C10H6Br2N4 (P-1) / rVV10 (remark: doubtful: the cell isn't fully relaxed) / volume of the conventional unit cell (44 atoms) 533.0 Å³
AuEuSb (P6<sub>3</sub>/mmc, #194) / B3LYP / volume of the conventional unit cell (Z = 2) 176.5 Å³ / volume per atom 29.41 Å³
Cu<sub>5</sub>NiRu<sub>2</sub> (P3m1, #156) / GGA-PBEsol / volume of the conventional unit cell 95.47 Å³ / number of atoms in the cell 8
ZnRb<sub>2</sub>Se<sub>2</sub> (Ibam, #72) / r2SCAN+rVV10 / volume of the conventional unit cell 630.0 Å³ / number of atoms in the cell 20